Calculated properties

orthorhombic CuBi3 (#64) / r²SCAN+rVV10 / volume of the unit cell: 880.3 Å³ / number of atoms in the cell: 32
inverse perovskite Ba3PbO / optB88-vdW / conventional cell volume: 167.0 Å³ / number of formula units Z: 1
hexagonal CoPd3 (#194) / PET-OMat-S (machine-learned potential) / unit cell volume: 115.4 Å³ / number of atoms in the cell: 8
tetragonal BaSrGe2O6 (#123) / SevenNet-0 (machine-learned potential) / volume of the unit cell: 120.7 Å³ / number of atoms in the cell: 10
cubic Au (#225) / PBEsol / unit cell volume: 69.08 Å³ / number of atoms in the cell: 4
AuAl (P4/nmm) / SG4 / unit cell volume (4 atoms): 65.45 Å³ / volume per atom: 16.36 Å³
cubic RuRh3 (#221) / LDA / unit-cell volume (Z = 1): 52.89 Å³
Y6NbO12 (R-3) / r²SCAN / cell volume V (hexagonal axes): 771.8 Å³ / number of formula units Z: 3
MgCd2P2 (P-3m1) / r²SCAN+rVV10 / cell volume V (Z = 1): 101.7 Å³
rhombohedral Ba8PdAu3 (#166) / r²SCAN+rVV10 / unit cell volume (hexagonal axes, Z = 3): 1678 Å³
Sr2CN2O (R-3m) / MS1 / unit cell volume (hexagonal axes): 310.2 Å³ / number of formula units Z: 3
tetragonal Zn4GeSiO8 (#82) / PBEsol / volume of the conventional unit cell: 326.8 Å³ / number of atoms in the cell: 28
cubic Gd4PtGa12 (#229) / r²SCAN / volume of the unit cell (34 atoms): 637.8 Å³
3C-Ag / r²SCAN / cell volume V (4 atoms): 69.28 Å³ / volume per atom: 17.32 Å³
W3ZrTi2N6 (P4/mmm) / PET-OMat-S (machine-learned potential) / unit cell volume (12 atoms): 125.2 Å³ / volume per atom: 10.43 Å³
AuCu3-type LaBi3 / RPBE / unit cell volume (Z = 1): 130.5 Å³